{"formula": "MgCdGe2Bi3As", "sg": "P1", "xc": "hybrid DFT (HSE06)", "remark": "doubtful: it includes the strain energy of another functional's geometry", "enthalpy of mixing ΔH_mix from the I-4 end members MgCdGe2As4 and MgCdGe2Bi4 [meV/atom]": 14.48}